Calculated properties

compound & space group & functional & result \\
\hline
C₈H₅BrO₃ & P2₁/c, no. 14 & r2SCAN+rVV10 & ⟨q_Bader⟩(C) 0.32 e; ⟨q_Bader⟩(H) 0.22 e; ⟨q_Bader⟩(O) -1.19 e; ⟨q_Bader⟩(Br) -0.03 e \\
Rh₃ScP₂ & C2/m, no. 12 & r2SCAN meta-GGA & ⟨q_Bader⟩(Sc) 1.69 e; ⟨q_Bader⟩(Rh) -0.34 e; ⟨q_Bader⟩(P) -0.34 e \\
Y2Zr3Zn2 & R3m & r2SCAN meta-GGA & ⟨q_Bader⟩(Y) 1.41 e; ⟨q_Bader⟩(Zr) -0.02 e; ⟨q_Bader⟩(Zn) -1.38 e \\
ZnPd₃La₂P₄ & P4̄m2, no. 115 & r2SCAN meta-GGA & ⟨q_Bader⟩(La) 1.64 e; ⟨q_Bader⟩(Pd) -0.37 e; ⟨q_Bader⟩(Zn) 0.47 e; ⟨q_Bader⟩(P) -0.66 e \\
Sr₈Ba & I4/mmm, no. 139 & r2SCAN meta-GGA & ⟨q_Bader⟩(Ba) 0.46 e; ⟨q_Bader⟩(Sr) -0.06 e \\
NiBaSi₃ & Cmcm, no. 63 & r2SCAN meta-GGA & ⟨q_Bader⟩(Ba) 1.19 e; ⟨q_Bader⟩(Ni) -0.65 e; ⟨q_Bader⟩(Si) -0.18 e \\
Au₅Ge₂Sb₂ & C2/m, no. 12 & r2SCAN meta-GGA & ⟨q_Bader⟩(Au) -0.43 e; ⟨q_Bader⟩(Ge) 0.59 e; ⟨q_Bader⟩(Sb) 0.49 e \\
Cu6TaVSe8 & P-4m2 & r2SCAN meta-GGA & ⟨q_Bader⟩(Cu) 0.37 e; ⟨q_Bader⟩(Ta) 1.67 e; ⟨q_Bader⟩(V) 1.36 e; ⟨q_Bader⟩(Se) -0.66 e \\
Sr2SmSbO6 & P21/c & r2SCAN meta-GGA & ⟨q_Bader⟩(Sr) 1.62 e; ⟨q_Bader⟩(Sm) 2.17 e; ⟨q_Bader⟩(Sb) 3.04 e; ⟨q_Bader⟩(O) -1.41 e \\
LiClO₄·H₂O & C2/c, no. 15 & r2SCAN meta-GGA & ⟨q_Bader⟩(Li) 0.92 e; ⟨q_Bader⟩(H) 0.62 e; ⟨q_Bader⟩(Cl) 3.39 e; ⟨q_Bader⟩(O) -1.11 e \\
cubic CrSr₂SbO₆ & - & r2SCAN+U & ⟨q_Bader⟩(Sr) 1.63 e; ⟨q_Bader⟩(Cr) 1.92 e; ⟨q_Bader⟩(Sb) 3.12 e; ⟨q_Bader⟩(O) -1.39 e \\
Re₂CoO₈ & P3̄m1, no. 164 & r2SCAN+U+rVV10 & ⟨q_Bader⟩(Co) 1.59 e; ⟨q_Bader⟩(Re) 2.97 e; ⟨q_Bader⟩(O) -0.94 e \\
ScLiKCl₅ & C2/c, no. 15 & r2SCAN+rVV10 & ⟨q_Bader⟩(K) 0.88 e; ⟨q_Bader⟩(Li) 0.90 e; ⟨q_Bader⟩(Sc) 2.03 e; ⟨q_Bader⟩(Cl) -0.76 e \\
FeSb₃P₆O₂₄ & R3, no. 146 & r2SCAN+U & ⟨q_Bader⟩(Fe) 2.13 e; ⟨q_Bader⟩(Sb) 3.29 e; ⟨q_Bader⟩(P) 3.91 e; ⟨q_Bader⟩(O) -1.48 e \\
MoCr4Ga & F-43m & r2SCAN meta-GGA & ⟨q_Bader⟩(Mo) 0.00 e; ⟨q_Bader⟩(Cr) 0.02 e; ⟨q_Bader⟩(Ga) -0.07 e \\
SnCu₃Ba₄O₉ & Pm3̄n, no. 223 & r2SCAN+U & ⟨q_Bader⟩(Ba) 1.54 e; ⟨q_Bader⟩(Cu) 1.02 e; ⟨q_Bader⟩(Sn) 2.53 e; ⟨q_Bader⟩(O) -1.31 e \\